Computed values

Within r2SCAN, the rhodium silver silicide Rh2AgSi [P4/mmm] is found to have a width of hyperbolic range of 0.00 eV and a mean interband ε2 from 800 to 2500 nm of 26.
La2NiAu3Al4 [P-4m2] was studied in r2SCAN, where its width of hyperbolic range equals 0.00 eV and its mean interband ε2 from 800 to 2500 nm equals 32.
the Sr-Mg-Ag-Zn compound SrMg2Ag4Zn [R-3m] was studied in r2SCAN, where its width of hyperbolic range equals 0.00 eV and its mean interband ε2 from 800 to 2500 nm equals 32.
Within r2SCAN, the Ca-Ag-Sn compound Ca3Ag6Sn5 [Immm] is found to have a width of hyperbolic range of 0.00 eV and a mean interband ε2 from 800 to 2500 nm of 25.